Computed values

At the DFT (PBEsol) level, CdHgGeSiP4 (space group I-4) shows a polycrystalline shear wave velocity of 2.766 km s⁻¹ and a ΘD (elastic) of 330.0 K.

According to HSE06 hybrid DFT, Si on Al's site in Ga3AlN4 (space group Cm) (remark: further charges may be stable) has a (+1/0) CTL above the VBM of 3.69 eV and a (+1/0) CTL below the CBM of 0.04 eV.